Calculated properties

r²SCAN predicts that ScTiPd2 (Fm-3m) has a cell volume (16 atoms) of 268.6 Å³.
MACE-MPA-0 (machine-learned potential) predicts that K2MoCl6 (Fm-3m, #225) has a cell volume of 1050 Å³ and a number of atoms in the cell of 36.
GGA-PBEsol gives Mg4La2PtCu (Amm2, #38) a unit cell volume (16 atoms) of 363.4 Å³.
r2SCAN+rVV10 predicts that BBi (P-3m1, #164) has a cell volume of 1580 Å³ and a number of atoms in the cell of 72.